crystal; symmetry; system; functional; calculated E_gap [eV]; experiment
CS2; P42/nmc; -; HSE; 0.73; -
Zn2CdSeTe2(100); I-4m2, no. 119; 6.4 Å film; HSE; 2.11; -
anatase TiO2; I41/amd; +1.6% biaxial strain in the (001) plane, other dimensions held; HSE; 3.46; unstrained TiO2 (anatase, I41/amd): band gap = 3.3 eV (approximate value)
TlKH2Cl4; I422, no. 97; -; B3LYP; 5.53; -